Computed values

Q: What does r2SCAN with HSE06 band edges give for a native Zr interstitial in N2OZr2 (P1, No. 1) (remark: further charges may be stable)?
A: The ε(0/+) − Ev is 2.52 eV and the Ec − ε(0/+) is 0.13 eV.

Q: What does DD-RSH-CAM give for As on S's site in Al5As3S3 (Pmm2) (site 2h at 0.5 0.34 0.27)?
A: The ε(−/0) − Ev is 1.13 eV and the Ec − ε(−/0) is 1.54 eV.

Task: estimate the HSE06 result for a Zn-on-Cu antisite in AgCuSnTe4Zn (I-4, No. 82).
Answer: ε(0/+) − Ev 0.44 eV and Ec − ε(0/+) 0.00 eV

Task: estimate the DD-RSH-CAM result for a Cd monovacancy in CdGa4P4S (R3m, No. 160) (remark: further charges may be stable).
Answer: ε(2−/−) − Ev 0.97 eV and Ec − ε(2−/−) 1.54 eV